DFT results

rhombohedral In7P4As3 (R3m) / GFN1-xTB (tight binding) / volume of the unit cell (hexagonal axes): 1141 Å³ / number of atoms in the cell: 42
CaZnGe2 (R-3m) / PBEsol / volume of the unit cell (hexagonal axes, 12 atoms): 247.3 Å³ / volume per atom: 20.61 Å³
B2PN (Amm2) / GFN1-xTB (tight binding) (remark: doubtful: it relaxed to a cell whose proportions differ from the given one's by over 8%) / volume of the unit cell (Z = 2): 94.25 Å³ / volume per atom: 11.78 Å³
orthorhombic Np2CdMgO8 (Cmmm) / r2SCAN / volume of the unit cell (24 atoms): 316.1 Å³